{"compound": "La4ZrN4", "space_group": "R-3m", "method": "optB86b-vdW", "volume of the conventional unit cell (hexagonal axes) [Å³]": 502.7, "number of atoms in the cell": 27, "volume per atom [Å³]": 18.62}
{"compound": "hexagonal CuLuSi", "space_group": "P63mc", "method": "DFT-r2SCAN", "volume of the unit cell (6 atoms) [Å³]": 102.6}
{"compound": "rhombohedral Rh2Al2ZnO7", "space_group": "R3m", "method": "DFT-r2SCAN", "unit cell volume (hexagonal axes) [Å³]": 363.6, "number of atoms in the cell": 36}
{"compound": "rhombohedral BaMnC2O6", "space_group": "R-3", "method": "r2SCAN+U", "unit cell volume (hexagonal axes, 30 atoms) [Å³]": 389.4, "volume per atom [Å³]": 12.98}
{"compound": "triclinic InAlFe3Si3", "space_group": "P-1", "method": "DFT-PBEsol", "unit cell volume (Z = 2) [Å³]": 203.7}
{"compound": "MoSi2-type AlAu2", "method": "DFT (LDA)", "cell volume (6 atoms) [Å³]": 95.56, "volume per atom [Å³]": 15.93}
{"compound": "Ti5Se6", "space_group": "R-3m", "method": "r2SCAN+rVV10", "conventional cell volume (hexagonal axes, 33 atoms) [Å³]": 630.6}
{"compound": "tetragonal Zr4Mg", "space_group": "I4/m", "method": "DFT-r2SCAN", "cell volume [Å³]": 229.1, "number of formula units Z": 2}
{"compound": "Fe2V3CGe3", "space_group": "P63/mcm", "method": "DFT-PBE", "conventional cell volume (18 atoms) [Å³]": 221.4, "volume per atom [Å³]": 12.30}
{"compound": "stannite SnCoCu2S4", "method": "DFT-PBE", "cell volume (16 atoms) [Å³]": 314.6}
{"compound": "cubic GaCoRuZr", "space_group": "F-43m", "method": "DFT-r2SCAN", "conventional cell volume [Å³]": 231.8, "number of atoms in the cell": 16}
{"compound": "monoclinic VInP2Cl2", "space_group": "Pm", "method": "rev-vdW-DF2", "unit cell volume [Å³]": 125.8, "number of atoms in the cell": 6}
{"compound": "rhombohedral GeTiN2", "space_group": "R-3m", "method": "DFT-r2SCAN", "unit-cell volume (hexagonal axes, Z = 3) [Å³]": 131.3}
{"compound": "In2TeCl6", "space_group": "Fm-3m", "method": "r2SCAN+rVV10", "conventional cell volume [Å³]": 1000, "number of formula units Z": 4, "volume per atom [Å³]": 27.78}
{"compound": "tetragonal NiLa2GeO6", "space_group": "P4/mmm", "method": "DFT-PBEsol", "conventional cell volume [Å³]": 113.1, "number of formula units Z": 1}
{"compound": "rhombohedral FeLiSe2", "space_group": "R3m", "method": "r2SCAN+rVV10", "cell volume V (hexagonal axes) [Å³]": 272.6, "number of atoms in the cell": 12, "volume per atom [Å³]": 22.72}
{"compound": "orthorhombic SnGeSi2O8", "space_group": "Cmmm", "method": "DFT-PBE", "volume of the conventional unit cell (24 atoms) [Å³]": 229.6, "volume per atom [Å³]": 9.565}
{"compound": "tetragonal In2SbP", "space_group": "P-4m2", "method": "PET-MAD-S 1.6 (machine-learned potential)", "conventional cell volume [Å³]": 120.2, "number of formula units Z": 1, "volume per atom [Å³]": 30.06}
{"compound": "antiperovskite Mg3NSb", "method": "MACE-MPA-0+D3(BJ) (machine-learned potential)", "cell volume V (Z = 1) [Å³]": 80.08, "volume per atom [Å³]": 16.02}
{"compound": "orthorhombic Be3Cd2Mg3S8", "space_group": "Cmm2", "method": "DFT-r2SCAN", "cell volume V (32 atoms) [Å³]": 635.6, "volume per atom [Å³]": 19.86}
{"compound": "orthorhombic Ga3P2As", "space_group": "Imm2", "method": "r2SCAN+D3(BJ)-ATM", "unit cell volume (12 atoms) [Å³]": 249.8}
{"compound": "monoclinic Ga2InCa2GeSi2O12F", "space_group": "P21/m", "method": "DFT-r2SCAN", "volume of the conventional unit cell (42 atoms) [Å³]": 495.6}
{"compound": "HfSnW2O10", "space_group": "Cm", "method": "DFT-r2SCAN", "unit-cell volume [Å³]": 376.5, "number of formula units Z": 2}
{"compound": "LaBiIn2O6", "space_group": "Pmn21", "method": "SevenNet-0 (machine-learned potential)", "conventional cell volume (20 atoms) [Å³]": 287.3}